HSE06 run on 21R-SiC [R3m], Pd substituting for Si (site 7 of 7), 14.3% Pd finished: computed HOMO-LUMO gap = 0.000 eV
r2SCAN run on ZrRh4Al5 [P4/mmm] finished: mean Bader charge on zirconium atoms = 0.73 e, mean Bader charge on rhodium atoms = -2.18 e, mean Bader charge on aluminum atoms = 1.60 e
r2SCAN run on Mn2NiMoO6 [R3, No. 146], under 6 GPa (remark: doubtful: the average over energy may be far from the value at the Fermi level itself, and can even change the other way) finished: DOS spin polarization near EF = -91.31 %
r2SCAN run on GaRuO3 [P-1] finished: mass density = 7.11 g cm⁻³, E_compound − E_competing phases = 143 meV per atom, cohesion energy = 4.97 eV per atom
r2SCAN run on La2Co4Ge3P [P4mm] finished: plasma frequency = 3.64 eV, root-mean-square Fermi velocity = 3.79 ×10⁵ m/s, ρ·λ = 15.3 ×10⁻¹⁶ Ω m², lowest plasma frequency ωp = 3.39 eV, Drude plasma energy (maximum over directions) = 4.10 eV, ρ × λ (best axis) = 13.3 ×10⁻¹⁶ Ω m²
MACE-MPA-0 (machine-learned potential) run on Pb3STeSe [C2/m] finished: volume = 31 Å³/atom
r2SCAN+rVV10 run on Rh5CuIn6 [Pmmn, No. 59] finished: magnetization M = 0.0 μB/atom
r2SCAN run on Y3Mg3RhIrCu [P-6, No. 174] finished: D(EF) with spin-orbit interaction = 0.64 per eV per atom, cohesive energy with SOC = 4.18 eV per atom
r2SCAN+rVV10 run on Co2PtTe6 [P-31m, No. 162] finished: ħω_p (intraband, unscreened) = 4.36 eV, minimum principal-axis bare plasma energy ħω_p,min = 3.39 eV, lowest plasmon energy = 18.74 eV, absorptance averaged over the solar spectrum in the opaque limit = 44 %, T_lum (film thickness 10 nm) = 21 %, width of the hyperbolic frequency range = 0.00 eV
r2SCAN run on Sc3Ga2 [I4/mcm, No. 140] finished: Bader volume averaged over Sc sites = 13.0 Å^3, Bader volume averaged over Ga sites = 31.3 Å^3
r2SCAN run on NiPt3Zn4 [I4/mmm] finished: optical absorption per unit volume of a small spherical particle in water between 400 and 700 nm = 20 μm²/μm³, optical absorption per unit volume of a small spherical particle in water between 700 and 1350 nm = 5.4 μm²/μm³
r2SCAN+rVV10 run on sodium monouranate [P2/m, No. 10] finished: mass density = 5.47 g cm⁻³, E_compound − E_competing phases = 42 meV per atom, cohesion energy = 5.60 eV per atom [observed: Na2UO4 (orthorhombic, Fmmm): density 5.51 g/cm³]
r2SCAN run on Ca5Al2P6 [Pbam, No. 55], at T = 300 K finished: a-axis phonon thermal conductivity κph = 4.0 W m⁻¹ K⁻¹, lattice thermal conductivity κl in the b direction = 3.3 W m⁻¹ K⁻¹, LTC along the c-axis = 6.0 W m⁻¹ K⁻¹
r2SCAN+U run on CuCdCr4O8 [I-4m2] finished: in-plane (ab) hole effective mass = 5.7 m_e, m*h,∥c = 23 m_e
r2SCAN run on FrAmO2(NO3)3 [R-3c] finished: magnitude of ms(Am) with SOC = 2.47 Bohr magnetons, net spin magnetic moment including spin–orbit interaction = 2.90 μB per formula unit
r2SCAN run on SmCoC2 [Amm2] finished: Re εr at 633 nm wavelength = 5.5, Im(ε) at 633 nm = 10